Calculations on S on the Se site (S(Se)) in Cd2SeTe (Pmc21, no. 26) (1 out of 8) with GGA-PBEsol yield a substitutional energy of -0.09 eV.

With HSE06 with spin-orbit coupling where it matters, at 300 K, we obtain for Y2ZnAlSiAsO2 (R3m) a m*_DOS,e (HSE06) of 1.05 m_0.

With r²SCAN-L, we obtain for Gd2B3C2 (Cmmm, no. 65) (+0.75% [001] uniaxial strain) a DOS near EF (about ±0.2 eV) of 0.302 states/eV per atom, a near-EF spin polarization of 0.32 % and a maximum atom-resolved spin moment of 6.778 Bohr magnetons.

With r²SCAN+rVV10, we obtain for amorphous 38.9Al2O3-37.5SrO-23.6SiO2 (mol%) (remark: a learned potential made the glass) a density of 3.343 g/cm^3, an elastic modulus (E) of 84.780 GPa, an average cation CN of 4.937, an average bond length of 2.083 Å and a formation energy of -3.243 eV atom⁻¹.

With r²SCAN+U and HSE06, we obtain for Ba4SrMn2O9 (P321, no. 150) a strongest IR peak position of 509 1/cm, an IIR of the strongest band of 2480 km/mol, a total IR intensity of 11844 km/mol and a highest longitudinal-optic (LO) polar mode frequency of 622 1/cm.

Calculations on AgZn6In (Pmm2, no. 25) with r²SCAN (remark: metallic, and in good metals electrons carry most of the heat) yield a K/G of 5.53, a longitudinal acoustic velocity of 3.17 km/s, a transverse wave speed cT of 1.21 km/s, an average elastic wave velocity vm of 1.37 km/s, a ΘD of 162 K and a κL,min of 0.49 W m⁻¹ K⁻¹.

With r²SCAN, we obtain for Y12Zn6Sn (Im-3, no. 204) an electronic density of states N(EF) with SO coupling of 0.58 per eV per atom.

Calculations on hole-type charge carriers in beta-SnB4O7 with HSE06 + SOC yield a Seebeck coefficient at room temperature and a carrier concentration of 1e+18 cm⁻³ of 555 μV/K, a Seebeck coefficient at room temperature and a carrier concentration of 1e+19 cm⁻³ of 358 μV/K, a Seebeck coefficient at room temperature and a carrier concentration of 1e+20 cm⁻³ of 177 μV/K and a Seebeck coefficient at room temperature and a carrier concentration of 1e+21 cm⁻³ of 61 μV/K.

Calculations on MgCd3TeS3 (P3m1, no. 156) with HSE yield a theoretical band-gap energy of 0.92 eV.

Calculations on I4/mmm Ba3In2O6(001) on I4/mmm Ba2ZnN2(001) with r²SCAN+rVV10 yield a work of interfacial separation of 1.55 J/m2, a shortest interatomic distance across the interface of 2.46 Å and a dipole potential step across the interface of 1.31 eV.

Calculations on the (100) surface of FrK2NbO4 (I-42m) (9.7 Å film) with GGA-PBEsol yield a surface energy σ of 0.37 J/m2.

Calculations on RbSrPO4 (Pnma, no. 62) with r²SCAN yield an energy above the ground-state hull of 0.0 meV per atom, a cohesive energy of 5.34 eV atom⁻¹ and a density of 4.33 g/cm^3.

Calculations on hexagonal Mg3BN3(10-12)/X1-La2SiO5(010) with r²SCAN+rVV10 with HSE06 band edges yield a VBO (Mg3BN3 relative to La2SiO5) of 2.31 eV and a CBO (Mg3BN3 relative to La2SiO5) of -1.36 eV.

With r²SCAN, we obtain for CsGdO2 (R-3m, no. 166) a paramagnetic Curie–Weiss temperature of -23 K.

With r²SCAN, we obtain for Sr4RhZn3 (Pmm2, no. 25) a resistivity ρ at 300 K of 43.0 micro-ohm cm.

Calculations on Ca2RuSn2 (C2/m) with r²SCAN yield an average Bader volume per Ca atom of 15.5 Å³, an average Bader volume per Ru atom of 26.6 Å³ and an average Bader volume per Sn atom of 35.5 Å³.

Calculations on LaRhAuGe2 (P4/nmm, no. 129) with r²SCAN yield an average Bader volume per La atom of 21.4 Å³, an average Bader volume per Rh atom of 20.3 Å³, an average Bader volume per Au atom of 22.5 Å³ and an average Bader volume per Ge atom of 17.3 Å³.

Calculations on LaNiGa2Al4 (P4/mmm, no. 123) with r²SCAN yield a lightness in the CIE L*a*b* color space of 77, a CIELAB red-green coordinate a* of 1, a yellowness (b*) of -2 and a chroma (C*ab) of 2.

Calculations on hole-type charge carriers in SrZrO3 (Cmcm, no. 63) with r²SCAN + SOC yield a (PF/τ)_max (300 K) of 18 ×10¹⁰ W/(m K² s) and a (PF/τ)_max (600 K) of 40 ×10¹⁰ W/(m K² s).

With HSE, we obtain for In on Al's site in amorphous HfAl2O5 (mean over sites) (remark: this method failed its lab check; a learned potential made the glass) an effective Hubbard correlation energy U of the defect in the -1 charge state of -1.05 eV.

With r²SCAN, we obtain for MgCd2Se3 (Cc) a net spin moment of 0.00 μB per atom.

With r²SCAN, we obtain for CaAsS3 (P21/c, no. 14) a Frohlich constant for electrons of 3.10, an electron polaron stabilization energy of 88 meV, an effective mass of the electron polaron of 3.8 m_0 and an average LO phonon energy of 27 meV.

Calculations on YNi2Ga3 (Cmcm) with r²SCAN yield an average Bader volume per Y atom of 16.5 Å³, an average Bader volume per Ni atom of 14.3 Å³ and an average Bader volume per Ga atom of 16.4 Å³.

Calculations on BaTaF7 (Pa-3) with r²SCAN yield a G of 25.9 GPa, an elastic modulus (E) of 66.8 GPa, a Poisson coefficient of 0.29, a density of 6.16 g/cm^3, a bulk modulus (K) of 52.4 GPa and a Ranganathan–Ostoja-Starzewski anisotropy index of 0.43.